| Compound | Space group | System | Functional | Remark | Result |
|---|---|---|---|---|---|
| In₅AlSb₆ | P3m1 | - | GGA-PBEsol | - | softest optical mode frequency at q = 0 (negative if unstable) 22.22 1/cm; lattice thermal conductivity (κ_xx + κ_yy + κ_zz)/3 at 300 K 8.014 W/m-K; κ_lat ⊥ c at 300 K 8.993 W/m-K; isotropic average of the lattice thermal conductivity tensor at 300 K in the absence of isotopic disorder 8.050 W/m-K |
| BaAu | P63/mmc | - | PET-OMAD-S (machine-learned potential) | - | softest optical mode frequency at q = 0 (negative if unstable) 49.76 1/cm |
| LaPtIn₃ | I4mm | +1% biaxial strain parallel to (001) | PET-OMAD-S (machine-learned potential) | doubtful: it relaxed to a cell whose proportions differ from the given one's by over 8% | softest optical mode frequency at q = 0 (negative if unstable) 29.39 1/cm |
| Cs2SI4 | I4/mmm | - | r²SCAN | - | softest optical mode frequency at q = 0 (negative if unstable) 15.56 1/cm |
| Sb₃Te₂ | R3̄m | - | LDA | - | softest optical mode frequency at q = 0 (negative if unstable) 54.74 1/cm |
| K₂TeO₄ | I4/mmm | - | PET-OMat-S (machine-learned potential) | - | softest optical mode frequency at q = 0 (negative if unstable) 124.0 1/cm |
| Pb₆S₃SeTe₂ | C2/m | +5.4% shear, axes [010] and [100] | HSE | - | softest optical mode frequency at q = 0 (negative if unstable) -50.85 1/cm |
| Cu₂SiSeTe₂ | Cmc2₁ | - | r²SCAN | - | softest optical mode frequency at q = 0 (negative if unstable) 43.99 1/cm; lattice thermal conductivity (κ_xx + κ_yy + κ_zz)/3 at 300 K 5.420 W/m-K; isotropic average of the lattice thermal conductivity tensor at 300 K in the absence of isotopic disorder 5.514 W/m-K |